formula	symmetry	case	functional	result	observed
CuTa2	P2_1/m	-	DFT-r2SCAN	frequency of the lowest Γ-point optical mode (negative values denote imaginary frequencies) 65.35 cm⁻¹	-
Si2CN4	Aea2	-	r2SCAN+D4	frequency of the lowest Γ-point optical mode (negative values denote imaginary frequencies) 96.03 cm⁻¹; mean high-frequency relative permittivity 3.348; static refractive index n(0) averaged over directions 1.830	-
TaCu3S3Te	R3m	+2.25% shear strain between [0001] and [1-100]	DFT-HSE06	frequency of the lowest Γ-point optical mode (negative values denote imaginary frequencies) 74.93 cm⁻¹	-
Li2SOH2	Pmn2_1	-	B3LYP	frequency of the lowest Γ-point optical mode (negative values denote imaginary frequencies) 120.9 cm⁻¹	-
beta-beryllium oxide	-	+4.5% uniaxial strain along [100]	DFT (LDA)	frequency of the lowest Γ-point optical mode (negative values denote imaginary frequencies) 197.4 cm⁻¹; mean high-frequency relative permittivity 3.026; static refractive index n(0) averaged over directions 1.740	unstrained BeO (P63mc): electronic permittivity = 2.95 (square of refractive index); unstrained BeO (hexagonal, P63mc): refractive index = 1.72 (at 589 nm)
SnCaCl4	C2/m	-	rev-vdW-DF2	frequency of the lowest Γ-point optical mode (negative values denote imaginary frequencies) 38.13 cm⁻¹	-
AlGaNP	P3m1	-1.5% uniaxial strain along [11-20]	SOGGA11	frequency of the lowest Γ-point optical mode (negative values denote imaginary frequencies) 73.38 cm⁻¹	-
LiLa2AuO2Se2	P-4m2	+2.4% biaxial strain in the (001) plane	DFT-r2SCAN	frequency of the lowest Γ-point optical mode (negative values denote imaginary frequencies) 14.48 cm⁻¹; mean high-frequency relative permittivity 6.893; static refractive index n(0) averaged over directions 2.625	-
Hf2MoNi	P4/mmm	-	MACE-MPA-0 (machine-learned potential)	frequency of the lowest Γ-point optical mode (negative values denote imaginary frequencies) 71.14 cm⁻¹	-
hafnium molybdate	P-3m1	-3.6% biaxial strain in the (0001) plane	r2SCAN+D3(BJ)	frequency of the lowest Γ-point optical mode (negative values denote imaginary frequencies) -53.58 cm⁻¹	-
Ag4ScMg3	P4/mmm	-	DFT-HSE06	frequency of the lowest Γ-point optical mode (negative values denote imaginary frequencies) 49.40 cm⁻¹	-
Al4TiAg3	P4/mmm	-	DFT-PBEsol	frequency of the lowest Γ-point optical mode (negative values denote imaginary frequencies) 45.38 cm⁻¹	-
ordered Ga0.5Al0.5P0.75As0.25	P3m1	on the lattice of Ga2Al2P3Sb	DFT-HSE06	frequency of the lowest Γ-point optical mode (negative values denote imaginary frequencies) 61.65 cm⁻¹	-
C5H5NTe3	P-1	-	rVV10	frequency of the lowest Γ-point optical mode (negative values denote imaginary frequencies) 18.17 cm⁻¹	-
PbSrP	P4/nmm	at 3 GPa	DFT-PBEsol	frequency of the lowest Γ-point optical mode (negative values denote imaginary frequencies) 39.26 cm⁻¹	-
O3-type sodium cobalt oxide	-	-0.5% uniaxial strain along [1-100]	DFT-PBEsol	frequency of the lowest Γ-point optical mode (negative values denote imaginary frequencies) 198.5 cm⁻¹	-